Within r²SCAN, YCo₂Zn₅ (space group Immm) is found to have a width of hyperbolic range of 0.00 eV and a mean interband ε2 from 800 to 2500 nm of 53.